Task: estimate the PBEsol result for Ge1 Mg4 S5 in I4.
Answer: volume of the unit cell 357.3 Å³ and number of atoms in the cell 20

Q: What does PBEsol give for Cd1 Hg1 Te2 in P3m1?
A: The volume of the unit cell is 414.6 Å³ and the number of formula units Z is 3.

Q: What does PBE give for LaMnSi3 in P63/mmc?
A: The volume of the unit cell (Z = 2) is 170.5 Å³.

Task: estimate the r2SCAN+rVV10 result for F3 O3 Rb1 Tl2 W1 in R3.
Answer: volume of the unit cell (hexagonal axes) 540.6 Å³, number of formula units Z 3 and volume per atom 18.02 Å³

Q: What does PBEsol give for AgIn in P-6m2?
A: The volume of the unit cell is 39.82 Å³, the number of formula units Z is 1 and the volume per atom is 19.91 Å³.

Task: estimate the PBEsol result for As7 Ga1 In6 in R3.
Answer: volume of the unit cell (hexagonal axes, Z = 3) 1148 Å³

Task: estimate the r2SCAN+rVV10 result for B1 Cu1 Hg2 Se4 in I-4.
Answer: volume of the unit cell (16 atoms) 353.4 Å³

Q: What does r2SCAN give for Ag4Zn5 in I4/mmm?
A: The volume of the unit cell (Z = 2) is 277.6 Å³ and the volume per atom is 15.42 Å³.

Task: estimate the rSCAN result for Ba2Ca2SbBiS in I4mm.
Answer: volume of the unit cell 505.8 Å³ and number of formula units Z 2

Task: estimate the PBEsol result for Li3 S3 Ta1 Te1 in R3m.
Answer: volume of the unit cell (hexagonal axes, 24 atoms) 688.6 Å³

Task: estimate the r2SCAN result for Pd9 Sb1 Ti2 in P4/mmm.
Answer: volume of the unit cell 183.1 Å³ and number of atoms in the cell 12

Task: estimate the r2SCAN result for perovskite CsCaH3.
Answer: volume of the unit cell 97.81 Å³, number of formula units Z 1 and volume per atom 19.56 Å³

Q: What does r2SCAN give for Gd1 K1 O2 in R-3m?
A: The volume of the unit cell (hexagonal axes) is 199.6 Å³, the number of atoms in the cell is 12 and the volume per atom is 16.63 Å³.

Q: What does LDA give for SnBiBr in P3m1?
A: The volume of the unit cell is 85.80 Å³ and the number of atoms in the cell is 3.

Task: estimate the r2SCAN result for K3 O1 Rb3 S2 in Fmm2.
Answer: volume of the unit cell 1045 Å³ and number of formula units Z 4

Task: estimate the r2SCAN result for Mo1 Pt2 Rh1 in Pmm2.
Answer: volume of the unit cell (4 atoms) 59.32 Å³